Simulation summary

- BaGe3Ir [I4mm]: PBEsol+SOC electron phonon coupling lambda 0.36, three lowest branches share of lambda 28 %, superconducting temperature 0.00 K, superconducting temperature anisotropic 0.00 K, Sommerfeld coefficient with phonon enhancement 5.5 mJ/(K² mol of formula units), states of both spins at Fermi level 0.34 per eV per atom